Simulation summary

## fcc Ni
r2SCAN+rVV10 results
volume of the conventional unit cell: 41.63 Å³
number of atoms in the cell: 4
volume per atom: 10.41 Å³

## CuNb2Sb3 in #115
r²SCAN results
volume of the conventional unit cell: 119.0 Å³
number of formula units Z: 1

## ordered Hf0.25Zr0.75S2 in #10
r2SCAN+D3(BJ) results
volume of the conventional unit cell: 271.7 Å³
number of atoms in the cell: 12

## Ta2SnSi3C6 in #1
HSE results
volume of the conventional unit cell: 152.9 Å³
number of atoms in the cell: 12

## Zn2Hg2SeTe3 in #8
MACE-MPA-0 (machine-learned potential) results
volume of the conventional unit cell (16 atoms): 509.1 Å³

## scheelite SrWO4
r²SCAN results
volume of the conventional unit cell (Z = 4): 354.1 Å³

## BaPbFeNbO6 in #39
r2SCAN+U results
volume of the conventional unit cell: 530.0 Å³
number of atoms in the cell: 40
volume per atom: 13.25 Å³

## LaY in #187
MACE-MPA-0 (machine-learned potential) results
volume of the conventional unit cell: 70.33 Å³
number of formula units Z: 1

## NaAl(CO3)2 in #155
HSE results
volume of the conventional unit cell (hexagonal axes): 309.6 Å³
number of atoms in the cell: 30

## Nb3SeO8 in #12
rVV10 results
volume of the conventional unit cell (24 atoms): 320.5 Å³

## TaRhCu2Ni2 in #44
r2SCAN+rVV10 results
volume of the conventional unit cell (12 atoms): 145.4 Å³
volume per atom: 12.11 Å³

## Ta3Ti2CN4 in P-6m2
SCAN results
volume of the conventional unit cell: 105.2 Å³
number of formula units Z: 1

## TlFeO3 in #62
r2SCAN+U results
volume of the conventional unit cell (Z = 4): 228.8 Å³
volume per atom: 11.44 Å³

## VCoGe in #194
HSE results
volume of the conventional unit cell (6 atoms): 72.51 Å³

## In4PbBi3 in I4/mcm
r²SCAN results
volume of the conventional unit cell: 953.0 Å³
number of atoms in the cell: 32
volume per atom: 29.78 Å³

## CdGaCrF5 in Pmmm
r2SCAN+U results
volume of the conventional unit cell (Z = 1): 147.3 Å³
volume per atom: 18.41 Å³

## ZrCuZn in #91
r²SCAN results
volume of the conventional unit cell: 190.6 Å³
number of atoms in the cell: 12
volume per atom: 15.88 Å³

## BaThSc2Ge2N in #129
r²SCAN results
volume of the conventional unit cell (14 atoms): 321.9 Å³

## ordered NaIn0.5Al0.5 in #216
SevenNet-l3i5 (machine-learned potential) results
volume of the conventional unit cell: 376.9 Å³
number of atoms in the cell: 16

## ScAgIn in P-62m
r²SCAN results
volume of the conventional unit cell (Z = 3): 191.7 Å³
volume per atom: 21.30 Å³

## 1T-TaS2
PBE+D3(BJ) results
volume of the conventional unit cell (Z = 1): 55.43 Å³

## Y2NiZn in #11
r²SCAN results
volume of the conventional unit cell (Z = 2): 172.6 Å³

## Re3TcC2 in P-6m2
r²SCAN results
volume of the conventional unit cell: 68.94 Å³
number of atoms in the cell: 6
volume per atom: 11.49 Å³

## MgZr2Pt9 in P4/mmm
HSEsol results
volume of the conventional unit cell: 184.8 Å³
number of formula units Z: 1
volume per atom: 15.40 Å³